According to r2SCAN+rVV10, RbK4CuO2Se (space group P4/mmm) has an E_hull of 0.0 meV/atom, an atomization energy per atom of 3.14 eV per atom and a density of 2.81 g/cm^3.

At the r2SCAN+rVV10 with dielectric-dependent hybrid r2SCAN band edges level, the AlInP2 (100) [zincblende (110)]/AlGaAs2 (112) [zincblende (110)] heterojunction, coincidence cell 4 (remark: not checked against measurements) shows a valence band step from AlGaAs2 to AlInP2 of -0.42 eV and a conduction band step from AlGaAs2 to AlInP2 of 0.10 eV.

According to r2SCAN with HSE06 band edges, Al on Si's site in 15R-SiC (space group R3m) (site 3a at 0 0 0.53, in the growth that favours it most) (remark: further charges may be stable) has a defect formation energy at mid-gap of 0.73 eV.

According to DFT (r2SCAN), MgSi2O5 (space group Pbam) has a density of 3.00 g/cm^3, a formation energy with respect to competing phases of 54 meV/atom and an atomization energy per atom of 6.15 eV per atom.

At the r2SCAN with HSE06 band edges level, a Se vacancy in Mg2SeS (space group P3m1) shows a zero-phonon transition energy for hole capture by the q = +1 defect of 1.95 eV, a lattice reorganization energy λ (h⁺ capture, initial q = +1) of 1.35 eV, an average phonon energy ⟨ħω⟩ for hole trapping at a defect of charge +1 of 25 meV, a HR factor S, lower limit (h⁺ capture, charge state +1) of 54.1 and a classical energy barrier for hole capture by multiphonon emission at charge +1 of 0.07 eV.

According to r2SCAN+rVV10, Y6GeBi2Te3 (space group C2/m) has a nearest-neighbour Y–Ge distance of 2.85 angstrom, a nearest-neighbour Y–Bi distance of 3.07 angstrom and a nearest-neighbour Y–Te distance of 3.07 angstrom.

According to r2SCAN+rVV10, BaYCuSe3 (space group Cmcm) has an electric field gradient (EFG) V_zz at barium nuclei of 1.65 ×10²¹ V/m², an EFG asymmetry parameter η at the Ba site of 0.35, a magnitude of e²qQ/h at the Ba site of 9.44 MHz, a highest Ba NQR frequency of 4.82 MHz, an electric field gradient (EFG) V_zz at yttrium nuclei of 1.11 ×10²¹ V/m² and an EFG asymmetry parameter η at the Y site of 0.43.

At the DFT (r2SCAN) level, Cu3Mg3(AsO4)4 (space group P2_1/c) shows a net magnetic moment μ of 0.04 μB per atom.